DFT results

r2SCAN+U+rVV10 predicts that CsZnVCl6 (C2) has a formation energy relative to the convex hull of 46 meV atom⁻¹ and a density of 2.89 g/cc.